{"compound": "CaN", "space_group": "C2/m", "method": "DFT (r2SCAN)", "density [g/cm^3]": 2.56, "cohesive energy [eV/atom]": 4.29}
{"compound": "ZnMnF4", "space_group": "P2/c", "method": "r2SCAN+U", "density [g/cm^3]": 4.49, "formation energy ΔE_cp relative to the most competing phases [meV atom⁻¹]": 2}
{"compound": "tetragonal Zr-Rh-Cu compound Zr6Rh2Cu", "space_group": "No. 140", "method": "DFT (r2SCAN)", "density [g/cm^3]": 7.75, "cohesive energy [eV/atom]": 5.88, "density of states at the Fermi level [per eV per atom]": 1.05}
{"compound": "tetragonal thallium aluminum telluride TlAlTe2", "space_group": "No. 119", "method": "DFT-PBE", "density [g/cm^3]": 6.10, "formation energy ΔE_cp relative to the most competing phases [meV atom⁻¹]": 71, "cohesive energy [eV/atom]": 2.96}
{"compound": "orthorhombic Cs-Au-Hg compound CsAuHg", "space_group": "No. 63", "method": "DFT-PBE", "density [g/cm^3]": 7.25, "formation energy ΔE_cp relative to the most competing phases [meV atom⁻¹]": 44, "cohesive energy [eV/atom]": 1.55}
{"compound": "tetragonal lanthanum rhodium germanide LaRhGe3", "space_group": "No. 107", "method": "DFT (r2SCAN)", "density [g/cm^3]": 7.69, "formation energy ΔE_cp relative to the most competing phases [meV atom⁻¹]": -54, "cohesive energy [eV/atom]": 5.00, "density of states at the Fermi level [per eV per atom]": 0.31}
{"compound": "cubic Ta-Fe-Ru compound TaFeRu2", "space_group": "No. 225", "method": "DFT (r2SCAN)", "density [g/cm^3]": 12.54, "formation energy ΔE_cp relative to the most competing phases [meV atom⁻¹]": -45, "cohesive energy [eV/atom]": 6.62, "density of states at the Fermi level [per eV per atom]": 0.24}
{"compound": "tetragonal La-Th compound La3Th", "space_group": "No. 140", "method": "r2SCAN+rVV10", "density [g/cm^3]": 7.87, "cohesive energy [eV/atom]": 4.71}